Computed values

RhPd14Ag (Amm2) was studied in r2SCAN meta-GGA, where its distance to the convex hull equals 41 meV per atom, its cohesive energy equals 4.08 eV atom⁻¹, its density of states at the Fermi level equals 1.11 per eV per atom, its Sommerfeld parameter γ from the bare DOS at E_F equals 41.8 mJ/(mol K²) and its mass per unit volume equals 11.71 g cm⁻³. Ni3Ir (I4/mmm) was studied in r2SCAN meta-GGA, where its distance to the convex hull equals 24 meV per atom, its cohesive energy equals 5.26 eV atom⁻¹, its density of states at the Fermi level equals 1.12 per eV per atom, its Sommerfeld parameter γ from the bare DOS at E_F equals 10.56 mJ/(mol K²), its mass per unit volume equals 13.19 g cm⁻³ and its heat of formation with spin-orbit effects included equals 0.005 eV atom⁻¹. LaY2Ni (Pnma) was studied in r2SCAN meta-GGA, where its distance to the convex hull equals 7 meV per atom, its cohesive energy equals 4.40 eV atom⁻¹, its density of states at the Fermi level equals 0.66 per eV per atom, its Sommerfeld parameter γ from the bare DOS at E_F equals 6.28 mJ/(mol K²) and its mass per unit volume equals 5.54 g cm⁻³. Ca4Ti4O11 (P1) was studied in r2SCAN meta-GGA, where its distance to the convex hull equals 56 meV per atom, its cohesive energy equals 6.37 eV atom⁻¹, its density of states at the Fermi level equals 0.22 per eV per atom, its Sommerfeld parameter γ from the bare DOS at E_F equals 9.9 mJ/(mol K²) and its mass per unit volume equals 3.89 g cm⁻³. TlCu2ZrF8 (C2/m) was studied in r2SCAN meta-GGA, where its distance to the convex hull equals 119 meV per atom, its cohesive energy equals 4.49 eV atom⁻¹, its density of states at the Fermi level equals 0.37 per eV per atom, its Sommerfeld parameter γ from the bare DOS at E_F equals 10.3 mJ/(mol K²), its mass per unit volume equals 4.95 g cm⁻³ and its heat of formation with spin-orbit effects included equals -2.590 eV atom⁻¹. Cr2Fe3Rh4 (C2/m) was studied in r2SCAN meta-GGA, where its distance to the convex hull equals 149 meV per atom, its cohesive energy equals 4.79 eV atom⁻¹, its density of states at the Fermi level equals 0.79 per eV per atom, its Sommerfeld parameter γ from the bare DOS at E_F equals 16.74 mJ/(mol K²) and its mass per unit volume equals 9.43 g cm⁻³. GaV4Te8 (F-43m) was studied in r²SCAN+rVV10, where its distance to the convex hull equals 14 meV per atom, its cohesive energy equals 3.82 eV atom⁻¹, its density of states at the Fermi level equals 0.09 per eV per atom, its Sommerfeld parameter γ from the bare DOS at E_F equals 2.7 mJ/(mol K²), its mass per unit volume equals 6.32 g cm⁻³ and its heat of formation with spin-orbit effects included equals -0.520 eV atom⁻¹. Within r2SCAN meta-GGA, Y2Ag6Al (P-3m1) is found to have a distance to the convex hull of 66 meV per atom, a cohesive energy of 3.46 eV atom⁻¹, a density of states at the Fermi level of 0.42 per eV per atom, a Sommerfeld parameter γ from the bare DOS at E_F of 8.91 mJ/(mol K²) and a mass per unit volume of 7.80 g cm⁻³. Sr2Pt3Ge5 (Ibam) was studied in r2SCAN meta-GGA, where its distance to the convex hull equals 2 meV per atom, its cohesive energy equals 4.76 eV atom⁻¹, its density of states at the Fermi level equals 0.33 per eV per atom, its Sommerfeld parameter γ from the bare DOS at E_F equals 7.8 mJ/(mol K²), its mass per unit volume equals 9.42 g cm⁻³ and its heat of formation with spin-orbit effects included equals -0.742 eV atom⁻¹. Within r²SCAN+rVV10, Tl5Sn3Br12 (P-62m) is found to have a distance to the convex hull of 47 meV per atom, a cohesive energy of 2.86 eV atom⁻¹, a density of states at the Fermi level of 0.38 per eV per atom, a Sommerfeld parameter γ from the bare DOS at E_F of 18.2 mJ/(mol K²), a mass per unit volume of 5.72 g cm⁻³ and a heat of formation with spin-orbit effects included of -0.812 eV atom⁻¹. Within r2SCAN meta-GGA, Cr2FeIr (Pmmm) is found to have a distance to the convex hull of 125 meV per atom, a cohesive energy of 4.70 eV atom⁻¹, a density of states at the Fermi level of 0.97 per eV per atom, a Sommerfeld parameter γ from the bare DOS at E_F of 9.12 mJ/(mol K²), a mass per unit volume of 10.89 g cm⁻³ and a heat of formation with spin-orbit effects included of -0.013 eV atom⁻¹. Within r2SCAN meta-GGA, FeRh6Pd (P4/mmm) is found to have a distance to the convex hull of 63 meV per atom, a cohesive energy of 5.19 eV atom⁻¹, a density of states at the Fermi level of 1.30 per eV per atom, a Sommerfeld parameter γ from the bare DOS at E_F of 24.48 mJ/(mol K²) and a mass per unit volume of 11.76 g cm⁻³. Within r2SCAN meta-GGA, LiRhS4 (P21/c) is found to have a distance to the convex hull of 0.0 meV per atom, a cohesive energy of 3.84 eV atom⁻¹, a density of states at the Fermi level of 0.08 per eV per atom, a Sommerfeld parameter γ from the bare DOS at E_F of 1.20 mJ/(mol K²) and a mass per unit volume of 4.09 g cm⁻³. Within r2SCAN meta-GGA, CuNi4InSe8 (F-43m) is found to have a distance to the convex hull of 51 meV per atom, a cohesive energy of 3.59 eV atom⁻¹, a density of states at the Fermi level of 0.36 per eV per atom, a Sommerfeld parameter γ from the bare DOS at E_F of 11.8 mJ/(mol K²) and a mass per unit volume of 6.23 g cm⁻³. Within r2SCAN meta-GGA, Ti3Pd2Zn2 (R-3m) is found to have a distance to the convex hull of 70 meV per atom, a cohesive energy of 4.00 eV atom⁻¹, a density of states at the Fermi level of 0.58 per eV per atom, a Sommerfeld parameter γ from the bare DOS at E_F of 9.52 mJ/(mol K²) and a mass per unit volume of 7.69 g cm⁻³. Within r²SCAN+U, Sr3Fe2ZrO9 (P-3m1) is found to have a distance to the convex hull of 29 meV per atom, a density of states at the Fermi level of 0.06 per eV per atom, a Sommerfeld parameter γ from the bare DOS at E_F of 2.0 mJ/(mol K²) and a mass per unit volume of 5.50 g cm⁻³.